{"compound": "Pb2MgSnSe4", "space_group": "P2/m, no. 10", "method": "r2SCAN", "⟨dNN⟩ (Mg site, 6-fold coordination) [Å]": 2.853}